At the r2SCAN+rVV10 level, C2ON2 (Cm) shows a density ρ of 2.04 g/cc and a crystal binding energy relative to isolated atoms of 5.50 eV atom⁻¹. According to r2SCAN+rVV10, Cd2NF (I4_1/amd) has a density ρ of 7.51 g/cc, an energy relative to the most stable decomposition products of 237 meV atom⁻¹, a crystal binding energy relative to isolated atoms of 2.81 eV atom⁻¹ and a DOS at the Fermi level of 0.05 per eV per atom. At the DFT (r2SCAN) level, Al4RhSrSi2 (P4/mmm) shows a density ρ of 4.01 g/cc, an energy relative to the most stable decomposition products of -26 meV atom⁻¹, a crystal binding energy relative to isolated atoms of 4.45 eV atom⁻¹ and a DOS at the Fermi level of 0.20 per eV per atom. According to DFT (r2SCAN), NiUSi (Pnma) has a density ρ of 10.71 g/cc, an energy relative to the most stable decomposition products of 34 meV atom⁻¹, a crystal binding energy relative to isolated atoms of 5.48 eV atom⁻¹ and a DOS at the Fermi level of 0.95 per eV per atom. At the DFT-PBE level, Mo2Hf (P6_3/mmc) shows a density ρ of 11.30 g/cc, a crystal binding energy relative to isolated atoms of 6.49 eV atom⁻¹ and a DOS at the Fermi level of 0.58 per eV per atom. Experiment gives Mo2Hf (phase not stated) a density of 11.5 g/cm³ (approximate). According to r2SCAN+U, Na3CuFe2O6 (C2/m) has a density ρ of 4.52 g/cc and an energy relative to the most stable decomposition products of 18 meV atom⁻¹. According to hybrid DFT (HSE06), MoBa3N3H (P-6m2) has a density ρ of 5.76 g/cc. At the r2SCAN+rVV10 level, Cs3Lu3Hf2S10 (Cm) shows a density ρ of 5.14 g/cc, an energy relative to the most stable decomposition products of -30 meV atom⁻¹ and a crystal binding energy relative to isolated atoms of 5.41 eV atom⁻¹. At the DFT (r2SCAN) level, RbGeAs (P63mc) shows a density ρ of 4.43 g/cc, an energy relative to the most stable decomposition products of 70 meV atom⁻¹ and a crystal binding energy relative to isolated atoms of 2.86 eV atom⁻¹. At the r2SCAN+rVV10 level, 3R-TaSe2 shows a density ρ of 8.39 g/cc and a DOS at the Fermi level of 0.47 per eV per atom. In experiments on it, the density is 8.6 g/cm³ (3R). According to DFT (r2SCAN), ZrScGe3 (Pmmn) has a density ρ of 6.32 g/cc, an energy relative to the most stable decomposition products of 44 meV atom⁻¹, a crystal binding energy relative to isolated atoms of 4.96 eV atom⁻¹ and a DOS at the Fermi level of 0.34 per eV per atom. At the r2SCAN+rVV10 level, Zn8Sc3Ca (Pmmm) shows a density ρ of 5.48 g/cc, an energy relative to the most stable decomposition products of 26 meV atom⁻¹, a crystal binding energy relative to isolated atoms of 2.72 eV atom⁻¹ and a DOS at the Fermi level of 0.50 per eV per atom.